Formula, Symmetry, System, Method, Result
K2ZrB2O6, "R-3m, rhombohedral", -, r2SCAN, Pugh's ductility index (B/G) 1.94; v_l 6.26 km s⁻¹; transverse sound velocity 3.46 km s⁻¹; average acoustic velocity 3.86 km s⁻¹; θ_D 490 K; minimum phonon thermal conductivity 1.3 W/m·K
Sc3Te4, "Pbam, orthorhombic", -, r2SCAN+rVV10, Fermi-level density of states g(E_F) in the presence of SOC 0.35 per eV per atom
(100) Sn4Ir surface, "P4/nbm, tetragonal", 12.7 Å film, PET-OMAD-S (machine-learned potential), surface energy γ 1.04 J/m²
MnSrP, "P4/nmm, tetragonal", -, r2SCAN+rVV10, atomic volume 24.3 Å³ per atom
(100) TaGaPtO6 surface, "P42nm, tetragonal", 3 O termination above PtGaTa, r2SCAN, "shift of the outer O atoms toward the vacuum, relative to the slab midplane 0.10 Å"
VLa3PbO8, "Cmcm, orthorhombic", at 600 K, r2SCAN, median group velocity v_g of the heat carriers in the most thermally resistive direction 1.7 km s⁻¹; median phonon scattering time for heat-carrying modes in the direction of poorest heat conduction 6.2 ps
ZnPtPdMg, "I-4m2, tetragonal", -, r2SCAN, Fermi-level density of states g(E_F) in the presence of SOC 0.20 per eV per atom
C17H15BrO3S, "P-1, triclinic", -, r2SCAN+rVV10, m_e* (2° from [10−1]) 3.8 m_0; electron effective mass at 8° from the b axis 22 m_0; m_e* (22° from [1−11]) 37 m_0